{"formula": "AgSeF6", "sg": "P312", "xc": "r2SCAN", "E_above_hull [meV/atom]": 86, "E_coh per atom [eV/atom]": 2.87, "density of states at the Fermi level [per eV per atom]": 0.27, "γ_bare [mJ/(mol K²)]": 5.04, "D_calc [g cm⁻³]": 4.22}
{"formula": "Rh2CoLa6", "sg": "P2_1/c", "xc": "r2SCAN", "E_above_hull [meV/atom]": 54, "E_coh per atom [eV/atom]": 4.74, "density of states at the Fermi level [per eV per atom]": 1.01, "γ_bare [mJ/(mol K²)]": 21.51, "D_calc [g cm⁻³]": 6.81}
{"formula": "La5CS4", "sg": "I4/m", "xc": "r2SCAN", "E_above_hull [meV/atom]": 15, "E_coh per atom [eV/atom]": 5.91, "density of states at the Fermi level [per eV per atom]": 0.42, "γ_bare [mJ/(mol K²)]": 9.9, "D_calc [g cm⁻³]": 5.58}
{"formula": "Zr5CuSb3", "sg": "P63/mcm", "xc": "r2SCAN", "E_above_hull [meV/atom]": 0.0, "E_coh per atom [eV/atom]": 5.22, "density of states at the Fermi level [per eV per atom]": 0.48, "γ_bare [mJ/(mol K²)]": 10.08, "D_calc [g cm⁻³]": 7.86, "formation energy per atom including spin-orbit coupling [eV/atom]": -0.776}
{"formula": "ScTi2", "sg": "Cmcm", "xc": "r2SCAN", "E_above_hull [meV/atom]": 60, "E_coh per atom [eV/atom]": 4.41, "density of states at the Fermi level [per eV per atom]": 0.38, "γ_bare [mJ/(mol K²)]": 2.70, "D_calc [g cm⁻³]": 3.94}
{"formula": "B2 AgSc", "xc": "r2SCAN", "E_above_hull [meV/atom]": 0.0, "E_coh per atom [eV/atom]": 3.71, "density of states at the Fermi level [per eV per atom]": 0.68, "γ_bare [mJ/(mol K²)]": 3.22, "D_calc [g cm⁻³]": 6.37}
{"formula": "CuRhFe2", "sg": "I4/mmm", "xc": "r2SCAN", "E_above_hull [meV/atom]": 105, "E_coh per atom [eV/atom]": 4.71, "density of states at the Fermi level [per eV per atom]": 0.53, "γ_bare [mJ/(mol K²)]": 5.04, "D_calc [g cm⁻³]": 9.22}
{"formula": "Ni2YCa", "sg": "R3m", "xc": "r2SCAN+rVV10", "E_above_hull [meV/atom]": 98, "E_coh per atom [eV/atom]": 4.27, "density of states at the Fermi level [per eV per atom]": 0.55, "γ_bare [mJ/(mol K²)]": 5.20, "D_calc [g cm⁻³]": 4.33}
{"formula": "Ga4Pt4Rh5", "sg": "I4/m", "xc": "r2SCAN", "E_above_hull [meV/atom]": 35, "E_coh per atom [eV/atom]": 5.19, "density of states at the Fermi level [per eV per atom]": 0.82, "γ_bare [mJ/(mol K²)]": 25.2, "D_calc [g cm⁻³]": 14.06, "formation energy per atom including spin-orbit coupling [eV/atom]": -0.457}
{"formula": "BiZnMg6", "sg": "Amm2", "xc": "r2SCAN", "E_above_hull [meV/atom]": 119, "E_coh per atom [eV/atom]": 1.77, "density of states at the Fermi level [per eV per atom]": 0.35, "γ_bare [mJ/(mol K²)]": 6.56, "D_calc [g cm⁻³]": 3.91, "formation energy per atom including spin-orbit coupling [eV/atom]": -0.004}
{"formula": "AlNi2Tb2", "sg": "Immm", "xc": "r2SCAN", "E_above_hull [meV/atom]": 0.0, "density of states at the Fermi level [per eV per atom]": 0.57, "γ_bare [mJ/(mol K²)]": 6.70, "D_calc [g cm⁻³]": 8.25}
{"formula": "Bi2GaSr", "sg": "P4/mmm", "xc": "r2SCAN+rVV10", "E_above_hull [meV/atom]": 125, "E_coh per atom [eV/atom]": 2.95, "density of states at the Fermi level [per eV per atom]": 0.34, "γ_bare [mJ/(mol K²)]": 3.24, "D_calc [g cm⁻³]": 8.20, "formation energy per atom including spin-orbit coupling [eV/atom]": -0.449}
{"formula": "ScPdPtGa", "sg": "F-43m", "xc": "r2SCAN", "E_above_hull [meV/atom]": 36, "E_coh per atom [eV/atom]": 5.15, "density of states at the Fermi level [per eV per atom]": 0.45, "γ_bare [mJ/(mol K²)]": 4.24, "D_calc [g cm⁻³]": 10.82, "formation energy per atom including spin-orbit coupling [eV/atom]": -0.966}
{"formula": "ScMg2CSb", "sg": "P4/mmm", "xc": "r2SCAN", "E_above_hull [meV/atom]": 0.0, "E_coh per atom [eV/atom]": 4.04, "density of states at the Fermi level [per eV per atom]": 0.10, "γ_bare [mJ/(mol K²)]": 1.15, "D_calc [g cm⁻³]": 4.26, "formation energy per atom including spin-orbit coupling [eV/atom]": -0.514}
{"formula": "BiZrCa", "sg": "I4/mmm", "xc": "r2SCAN+rVV10", "E_above_hull [meV/atom]": 61, "E_coh per atom [eV/atom]": 4.26, "density of states at the Fermi level [per eV per atom]": 0.76, "γ_bare [mJ/(mol K²)]": 5.34, "D_calc [g cm⁻³]": 6.80, "formation energy per atom including spin-orbit coupling [eV/atom]": -0.652}
{"formula": "Ta4GeC2N", "sg": "P-6m2", "xc": "r2SCAN", "E_above_hull [meV/atom]": 96, "E_coh per atom [eV/atom]": 7.66, "density of states at the Fermi level [per eV per atom]": 0.32, "γ_bare [mJ/(mol K²)]": 6.08, "D_calc [g cm⁻³]": 13.73, "formation energy per atom including spin-orbit coupling [eV/atom]": -0.689}
{"formula": "HfCoZn", "sg": "Cmcm", "xc": "r2SCAN", "E_above_hull [meV/atom]": 0.0, "E_coh per atom [eV/atom]": 4.49, "density of states at the Fermi level [per eV per atom]": 0.46, "γ_bare [mJ/(mol K²)]": 3.21, "D_calc [g cm⁻³]": 11.32, "formation energy per atom including spin-orbit coupling [eV/atom]": -0.313}
{"formula": "FeMnZrSi2", "sg": "I-4m2", "xc": "r2SCAN", "E_above_hull [meV/atom]": 0.0, "E_coh per atom [eV/atom]": 5.19, "density of states at the Fermi level [per eV per atom]": 0.45, "γ_bare [mJ/(mol K²)]": 5.25, "D_calc [g cm⁻³]": 5.96}
{"formula": "La8AgAl2", "sg": "Immm", "xc": "r2SCAN", "E_above_hull [meV/atom]": 83, "E_coh per atom [eV/atom]": 3.93, "density of states at the Fermi level [per eV per atom]": 1.17, "γ_bare [mJ/(mol K²)]": 30.4, "D_calc [g cm⁻³]": 6.13}
{"formula": "HfCu2Ag", "sg": "Fm-3m", "xc": "r2SCAN", "E_above_hull [meV/atom]": 104, "E_coh per atom [eV/atom]": 4.29, "density of states at the Fermi level [per eV per atom]": 0.55, "γ_bare [mJ/(mol K²)]": 5.16, "D_calc [g cm⁻³]": 11.35, "formation energy per atom including spin-orbit coupling [eV/atom]": -0.039}
{"formula": "Zn4La3Ge4", "sg": "Immm", "xc": "r2SCAN", "E_above_hull [meV/atom]": 0.0, "E_coh per atom [eV/atom]": 3.71, "density of states at the Fermi level [per eV per atom]": 0.33, "γ_bare [mJ/(mol K²)]": 8.6, "D_calc [g cm⁻³]": 6.85}
{"formula": "Hf2NiYN4", "sg": "Cmcm", "xc": "r2SCAN", "E_above_hull [meV/atom]": 54, "E_coh per atom [eV/atom]": 6.63, "density of states at the Fermi level [per eV per atom]": 0.22, "γ_bare [mJ/(mol K²)]": 4.08, "D_calc [g cm⁻³]": 9.83, "formation energy per atom including spin-orbit coupling [eV/atom]": -1.542}
{"formula": "ordered Sr0.5Ca0.5Zn", "sg": "Pmc2_1", "xc": "r2SCAN", "E_above_hull [meV/atom]": 20, "E_coh per atom [eV/atom]": 1.92, "density of states at the Fermi level [per eV per atom]": 0.71, "γ_bare [mJ/(mol K²)]": 3.34, "D_calc [g cm⁻³]": 3.70}
{"formula": "GaCuTa", "sg": "I4/mmm", "xc": "r2SCAN", "E_above_hull [meV/atom]": 83, "E_coh per atom [eV/atom]": 5.07, "density of states at the Fermi level [per eV per atom]": 0.37, "γ_bare [mJ/(mol K²)]": 2.58, "D_calc [g cm⁻³]": 11.9, "formation energy per atom including spin-orbit coupling [eV/atom]": -0.171}